Crystal; Symmetry; Case; Theory; Remark; Result
Zr2AuGa intermetallic; P4/mmm; -; PET-OMat-S (machine-learned potential); -; "elastic constant C44 72.96 GPa; Poisson's ratio (Hill average) 0.352; longitudinal speed of sound in a polycrystal 4.125 km/s; transverse speed of sound in a polycrystal 1.971 km/s; elastic Debye temperature 246.5 K"
Ru5CoNi2 intermetallic; I4/mmm; -; PET-OMat-S (machine-learned potential); -; "elastic constant C44 171.4 GPa; Poisson's ratio (Hill average) 0.280; longitudinal speed of sound in a polycrystal 6.179 km/s; transverse speed of sound in a polycrystal 3.414 km/s; elastic Debye temperature 484.6 K"
NiAg3 intermetallic; P4/nmm; -; EAM (force field); -; "elastic constant C44 50.84 GPa; Poisson's ratio (Hill average) 0.362; longitudinal speed of sound in a polycrystal 3.858 km/s; transverse speed of sound in a polycrystal 1.796 km/s; elastic Debye temperature 240.0 K"
InAl3N2P2; P3m1; -; MACE-MPA-0 (machine-learned potential); -; "elastic constant C44 37.11 GPa; Poisson's ratio (Hill average) 0.322; Vickers hardness (empirical estimate) 6.047 GPa; longitudinal speed of sound in a polycrystal 6.574 km/s; transverse speed of sound in a polycrystal 3.370 km/s; elastic Debye temperature 438.6 K"
LaZrPO6; P312; -; MACE-MPA-0 (machine-learned potential); -; "elastic constant C44 54.64 GPa; Poisson's ratio (Hill average) 0.314; longitudinal speed of sound in a polycrystal 6.582 km/s; transverse speed of sound in a polycrystal 3.425 km/s; elastic Debye temperature 485.5 K"
KAgF6 (potassium silver fluoride); R-3m; -; SevenNet-l3i5+D3(BJ) (machine-learned potential); -; "elastic constant C44 6.31 GPa; Poisson's ratio (Hill average) 0.353; longitudinal speed of sound in a polycrystal 3.236 km/s; transverse speed of sound in a polycrystal 1.541 km/s; elastic Debye temperature 209.2 K"
SrLa2SnO6 (strontium lanthanum tin oxide); R-3; -; MACE-MPA-0 (machine-learned potential); -; "elastic constant C44 36.70 GPa; Poisson's ratio (Hill average) 0.254; longitudinal speed of sound in a polycrystal 4.950 km/s; transverse speed of sound in a polycrystal 2.841 km/s; elastic Debye temperature 370.6 K"
CaInGe; P3m1; -; PET-OMAD-S (machine-learned potential); -; "elastic constant C44 23.46 GPa; Poisson's ratio (Hill average) 0.280; longitudinal speed of sound in a polycrystal 3.510 km/s; transverse speed of sound in a polycrystal 1.940 km/s; elastic Debye temperature 219.4 K"
Cd3PtGa3Ge2 (cadmium platinum gallium germanide); P-62m; -; PET-MAD-S 1.6 (machine-learned potential); -; "elastic constant C44 13.21 GPa; Poisson's ratio (Hill average) 0.431; longitudinal speed of sound in a polycrystal 3.192 km/s; transverse speed of sound in a polycrystal 1.109 km/s; elastic Debye temperature 140.9 K"
CsIBr2; P63/mmc; -; rev-vdW-DF2; -; elastic constant C44 -0.98 GPa
GdNiMg4Ge2 (gadolinium nickel magnesium germanide); R-3m; -; MACE-MPA-0 (machine-learned potential); -; "elastic constant C44 24.70 GPa; Poisson's ratio (Hill average) 0.302; longitudinal speed of sound in a polycrystal 4.452 km/s; transverse speed of sound in a polycrystal 2.372 km/s; elastic Debye temperature 280.8 K"
MgHg4STe4; I-4m2; -; GGA-PBEsol; -; "elastic constant C44 17.37 GPa; Poisson's ratio (Hill average) 0.364; longitudinal speed of sound in a polycrystal 2.935 km/s; transverse speed of sound in a polycrystal 1.359 km/s; elastic Debye temperature 142.9 K"
NiMg3; Pm-3m; -; GGA-PBEsol; -; "elastic constant C44 56.04 GPa; Poisson's ratio (Hill average) 0.280; longitudinal speed of sound in a polycrystal 5.706 km/s; transverse speed of sound in a polycrystal 3.153 km/s; elastic Debye temperature 404.8 K"
La4AsTe3; R-3m; -; PET-OMat-S (machine-learned potential); -; "elastic constant C44 45.30 GPa; Poisson's ratio (Hill average) 0.299; longitudinal speed of sound in a polycrystal 3.748 km/s; transverse speed of sound in a polycrystal 2.008 km/s; elastic Debye temperature 208.3 K"
Sc2S2Te; P-3m1; -; PET-OMat-S (machine-learned potential); -; "elastic constant C44 35.84 GPa; Poisson's ratio (Hill average) 0.354; longitudinal speed of sound in a polycrystal 4.832 km/s; transverse speed of sound in a polycrystal 2.295 km/s; elastic Debye temperature 270.0 K"
PtPd3Ni4 intermetallic; I4/mmm; -; EAM (force field); -; "elastic constant C44 84.62 GPa; Poisson's ratio (Hill average) 0.358; longitudinal speed of sound in a polycrystal 4.473 km/s; transverse speed of sound in a polycrystal 2.101 km/s; elastic Debye temperature 300.1 K"
MgHg3SeTe3; P3m1; -; GGA-PBEsol; -; "elastic constant C44 10.27 GPa; Poisson's ratio (Hill average) 0.366; longitudinal speed of sound in a polycrystal 2.907 km/s; transverse speed of sound in a polycrystal 1.338 km/s; elastic Debye temperature 140.0 K"
FeIn3 intermetallic; P42/mnm; -; SevenNet-0 (machine-learned potential); doubtful: it relaxed to a cell whose proportions differ from the given one's by over 8%; "elastic constant C44 16.86 GPa; Poisson's ratio (Hill average) 0.384; longitudinal speed of sound in a polycrystal 3.154 km/s; transverse speed of sound in a polycrystal 1.368 km/s; elastic Debye temperature 165.6 K"
TiMn2P2 (titanium manganese phosphide); I4/mmm; -; SevenNet-l3i5 (machine-learned potential); doubtful: it relaxed to a cell whose proportions differ from the given one's by over 8%; "elastic constant C44 2.62 GPa; Poisson's ratio (Hill average) 0.459"
ScHf4Fe5 intermetallic; P4/mmm; -; MACE-MPA-0 (machine-learned potential); -; "elastic constant C44 71.78 GPa; Poisson's ratio (Hill average) 0.261; longitudinal speed of sound in a polycrystal 4.779 km/s; transverse speed of sound in a polycrystal 2.718 km/s; elastic Debye temperature 361.4 K"
Sc2AuGa3 intermetallic; P3m1; -; PET-MAD-S 1.6 (machine-learned potential); -; "elastic constant C44 62.18 GPa; Poisson's ratio (Hill average) 0.257; longitudinal speed of sound in a polycrystal 4.586 km/s; transverse speed of sound in a polycrystal 2.622 km/s; elastic Debye temperature 329.1 K"
YAlSi2 (yttrium aluminum silicide); P-3m1; -; GGA-PBEsol; -; "elastic constant C44 56.12 GPa; Poisson's ratio (Hill average) 0.289; longitudinal speed of sound in a polycrystal 6.206 km/s; transverse speed of sound in a polycrystal 3.382 km/s; elastic Debye temperature 419.6 K"
CsInH4 (cesium indium hydride); F-43m; -; LDA; -; "elastic constant C44 4.03 GPa; Poisson's ratio (Hill average) 0.251; longitudinal speed of sound in a polycrystal 2.408 km/s; transverse speed of sound in a polycrystal 1.388 km/s; elastic Debye temperature 170.8 K"
TiPtAu intermetallic; I4mm; -; PET-MAD-S 1.6 (machine-learned potential); -; "elastic constant C44 70.36 GPa; Poisson's ratio (Hill average) 0.369"
Sc2Rh4ZnIn intermetallic; R-3m; -; PET-OMat-S (machine-learned potential); -; "elastic constant C44 60.43 GPa; Poisson's ratio (Hill average) 0.306; longitudinal speed of sound in a polycrystal 5.110 km/s; transverse speed of sound in a polycrystal 2.702 km/s; elastic Debye temperature 356.8 K"
TaPd2Cu; Fmmm; -; MACE-MPA-0 (machine-learned potential); -; "elastic constant C44 113.1 GPa; highest zone-centre vibration of the computed cell 212.5 cm⁻¹; Poisson's ratio (Hill average) 0.317; longitudinal speed of sound in a polycrystal 4.894 km/s; transverse speed of sound in a polycrystal 2.536 km/s; elastic Debye temperature 343.6 K"
InGa4Al2Sb7 (indium gallium aluminum antimonide); R3m; -; GGA-PBEsol; -; "elastic constant C44 25.00 GPa; Poisson's ratio (Hill average) 0.266; Vickers hardness (empirical estimate) 4.194 GPa; longitudinal speed of sound in a polycrystal 4.088 km/s; transverse speed of sound in a polycrystal 2.308 km/s; elastic Debye temperature 247.2 K"
Ti2TaAlC2 (titanium tantalum aluminum carbide); P3m1; -; MACE-MPA-0 (machine-learned potential); -; "elastic constant C44 111.9 GPa; Poisson's ratio (Hill average) 0.220; longitudinal speed of sound in a polycrystal 6.840 km/s; transverse speed of sound in a polycrystal 4.098 km/s; elastic Debye temperature 576.1 K"
Ga3B2P5; R3m; -; PET-OMat-S (machine-learned potential); -; "elastic constant C44 56.61 GPa; Poisson's ratio (Hill average) 0.235; Vickers hardness (empirical estimate) 9.598 GPa; longitudinal speed of sound in a polycrystal 6.979 km/s; transverse speed of sound in a polycrystal 4.107 km/s; elastic Debye temperature 527.1 K"
ZrZn2Sb; I-4m2; -; PET-MAD-S 1.6 (machine-learned potential); -; "elastic constant C44 58.23 GPa; Poisson's ratio (Hill average) 0.243; longitudinal speed of sound in a polycrystal 4.734 km/s; transverse speed of sound in a polycrystal 2.758 km/s; elastic Debye temperature 343.6 K"
CsSbS2; R-3m; -; MACE-MPA-0 (machine-learned potential); -; "elastic constant C44 18.49 GPa; Poisson's ratio (Hill average) 0.297; longitudinal speed of sound in a polycrystal 3.815 km/s; transverse speed of sound in a polycrystal 2.049 km/s; elastic Debye temperature 218.2 K"
K2AlF6 (potassium aluminum fluoride); P-3m1; 15 GPa; PET-MAD-S 1.6 (machine-learned potential); -; "elastic constant C44 43.60 GPa; Poisson's ratio (Hill average) 0.337; longitudinal speed of sound in a polycrystal 6.561 km/s; transverse speed of sound in a polycrystal 3.253 km/s; elastic Debye temperature 490.3 K"